DFT results

When B1 Co1 La1 N1 (P4/nmm) is calculated with r2SCAN meta-GGA, the number of 5d electrons per lanthanum atom in filled states is 1.7, the occupied La 5d band center relative to the Fermi level is -3.13 eV, the number of 4f electrons per lanthanum atom in filled states is 0.2, the occupied La 4f band center relative to the Fermi level is -2.24 eV, the number of 3d electrons per cobalt atom in filled states is 7.9 and the occupied Co 3d band center relative to the Fermi level is -1.44 eV.

We ran PET-OMat-S (machine-learned potential) on Co2 Ga4 Mn1 (P4/mmm) and found that its VRH shear modulus G is 51.91 GPa, its E_VRH is 134.1 GPa, its elastic stiffness constant C11 is 207.9 GPa, its elastic stiffness constant C12 is 36.20 GPa, its elastic stiffness constant C13 is 88.82 GPa and its elastic stiffness constant C33 is 128.9 GPa.